Na3WO4F (Pnma) / r²SCAN / constant-volume heat capacity at 50 K: 43.2 J/(mol K) / constant-volume heat capacity at 100 K: 99.9 J/(mol K) / constant-volume heat capacity at 200 K: 157.5 J/(mol K) / constant-volume heat capacity at 298 K: 181.8 J/(mol K) / constant-volume heat capacity at 600 K: 209.7 J/(mol K) / constant-volume heat capacity at 1000 K: 218.7 J/(mol K)